First-principles data

At the diffusion Monte Carlo on cohesion (with LDA's fixed nodes, against r²SCAN) level, two-layer pseudowollastonite (CaSiO3) in C2/c shows a correction by diffusion Monte Carlo to the cohesive energy of -0.05 eV per atom.
According to diffusion Monte Carlo on cohesion (with LDA's fixed nodes, against r²SCAN+rVV10), orthorhombic cesium monoantimonide (CsSb) in P2$_1$2$_1$2$_1$, No. 19 has a correction by diffusion Monte Carlo to the cohesive energy of -0.12 eV per atom.
According to diffusion Monte Carlo on cohesion (with LDA's fixed nodes, against r²SCAN+rVV10), trigonal antimony telluroiodide (SbTeI) in P3m1, No. 156 has a correction by diffusion Monte Carlo to the cohesive energy of -0.20 eV per atom.
According to diffusion Monte Carlo on cohesion (with LDA's fixed nodes, against r²SCAN+rVV10), monoclinic chloryl fluoride (ClO$_2$F) in Cm, No. 8 has a correction by diffusion Monte Carlo to the cohesive energy of -0.37 eV per atom.
According to diffusion Monte Carlo on cohesion (with LDA's fixed nodes, against r²SCAN), rhombohedral tellurium trioxide (TeO$_3$) in R-3c, No. 167 has a correction by diffusion Monte Carlo to the cohesive energy of -0.40 eV per atom.
According to diffusion Monte Carlo on cohesion (with LDA's fixed nodes, against r²SCAN+rVV10), monoclinic iodine pentoxide (I$_2$O$_5$) in P2$_1$/c, No. 14 has a correction by diffusion Monte Carlo to the cohesive energy of -0.33 eV per atom.
At the diffusion Monte Carlo on cohesion (with LDA's fixed nodes, against r²SCAN) level, Be11C4N2 in I4/mmm shows a correction by diffusion Monte Carlo to the cohesive energy of -0.28 eV per atom.
At the diffusion Monte Carlo on cohesion (with LDA's fixed nodes, against r²SCAN) level, LiBeSb in P63mc shows a correction by diffusion Monte Carlo to the cohesive energy of -0.13 eV per atom.
At the diffusion Monte Carlo on cohesion (with LDA's fixed nodes, against r²SCAN+rVV10) level, SbSeI in Pnma shows a correction by diffusion Monte Carlo to the cohesive energy of -0.18 eV per atom.